DFT results

rock-salt PbTe (Fm-3m) by RPBE -> unit cell volume 292.5 Å³, number of formula units Z 4
ε-Ag3Sn by HISS -> unit cell volume 151.8 Å³, number of formula units Z 2
ErSeO3Cl (Pnma) by SevenNet-l3i5 (machine-learned potential) -> unit cell volume 453.6 Å³, number of atoms in the cell 24, volume per atom 18.90 Å³
Sn5C4O (R-3m) by r²SCAN+D3(BJ) -> unit cell volume (hexagonal axes, Z = 3) 413.4 Å³
cubic ZrCu2Cd (Fm-3m) by DFT-r2SCAN -> unit cell volume (Z = 4) 256.2 Å³
CdZrCSe (P3m1) by DFT-PBE -> unit cell volume 93.20 Å³, number of atoms in the cell 4
orthorhombic CdSiN2 (Pna21) by r²SCANh -> unit cell volume 188.3 Å³, number of atoms in the cell 16
CaIrF6 (Fm-3m) by DFT-r2SCAN -> unit cell volume (Z = 4) 583.4 Å³, volume per atom 18.23 Å³
tetragonal ScGa15Te8Se32 (I-4) by HSEsol -> unit cell volume (Z = 2) 2886 Å³
hexagonal Zr6GaTe2 (P-62m) by PET-OMat-S (machine-learned potential) -> unit cell volume 197.6 Å³, number of atoms in the cell 9
trigonal TaCo2P2 (P-3m1) by DFT-HSE06 -> unit cell volume (Z = 1) 63.67 Å³
LiMgPdSn (F-43m) by r²SCAN+rVV10 -> unit cell volume (16 atoms) 266.7 Å³
cubic elpasolite Cs2NaEuF6 by DFT-r2SCAN -> unit cell volume 754.0 Å³, number of formula units Z 4
tetragonal Hg2Zn3S4Se (I-4m2) by DFT-PBEsol -> unit cell volume 444.1 Å³, number of formula units Z 2
trigonal La3YO6 (P3m1) by DFT (LDA) -> unit cell volume (Z = 1) 150.8 Å³, volume per atom 15.08 Å³
BaCo2N2 (I4/mcm) by PET-OMat-S (machine-learned potential) -> unit cell volume 335.8 Å³, number of formula units Z 4
V3AsN (Cmcm) by DFT-r2SCAN -> unit cell volume 242.6 Å³, number of atoms in the cell 20
rutile-type silicon dioxide by AM05 -> unit cell volume 47.16 Å³, number of atoms in the cell 6
tetragonal Ir6SiGe (I-42m) by DFT-HSE06 -> unit cell volume 220.8 Å³, number of formula units Z 2, volume per atom 13.80 Å³
rhombohedral PbSi4C2Ge3 (R3m) by rev-vdW-DF2 -> unit cell volume (hexagonal axes, Z = 3) 526.7 Å³
monoclinic InB2NSb2 (Cm) by DFT-r2SCAN -> unit cell volume (Z = 2) 211.6 Å³
rhombohedral SbFeO3 (R3c) by DFT-PBEsol (remark: not the ground state) -> unit cell volume (hexagonal axes) 375.7 Å³, number of formula units Z 6
rhombohedral Pt2Cu2Zn (R-3m) by DFT-r2SCAN -> unit cell volume (hexagonal axes, 15 atoms) 204.1 Å³
monoclinic AgMnP2S6 (C2) by r²SCAN+rVV10 -> unit cell volume (20 atoms) 411.8 Å³